Simulation summary

Compound, Space group, System, Functional, Energy relative to the unstrained cell [meV/atom], "Mean in-plane stress, positive in tension [GPa]"
As3 Ga4 P1, Pc, +3% biaxial strain in the (010) plane, PW91, 17.74, 3.893